Q: What does DFT (LDA) give for cubic La-Li compound LaLi in Pm-3m?
A: The unit-cell volume (Z = 1) is 52.33 Å³ and the volume per atom is 26.17 Å³.

Task: estimate the N12-SX result for rhombohedral cesium sodium arsenide (Cs₃Na₃As₂) in R-3m.
Answer: unit-cell volume (hexagonal axes) 956.6 Å³, number of formula units Z 3 and volume per atom 39.86 Å³

Q: What does SevenNet-0 (machine-learned potential) give for rock-salt CdS?
A: The unit-cell volume is 166.9 Å³, the number of atoms in the cell is 8 and the volume per atom is 20.87 Å³.

Q: What does optB88-vdW give for WC-type NbN in P-6m2?
A: The unit-cell volume (Z = 1) is 22.06 Å³.